Computed values

Calculations on orthorhombic CuAc2CsTeSe3 in #63 with HSE06 yield a theoretical smallest valence-to-conduction band separation at the same k-point of 2.29 eV. Calculations on Pb2AlBr7 in P1 with r2SCAN yield a theoretical smallest valence-to-conduction band separation at the same k-point of 3.70 eV. Calculations on trigonal BiTeBr (bismuth tellurobromide) in #156 with HSE06 yield a theoretical smallest valence-to-conduction band separation at the same k-point of 1.62 eV. Experimentally, BiTeBr (P3m1) has a smallest direct gap of 0.5 eV (295 K, absorption edge). Calculations on triclinic Y2B4O12C2 in #2 with HSE06 yield a theoretical smallest valence-to-conduction band separation at the same k-point of 5.08 eV.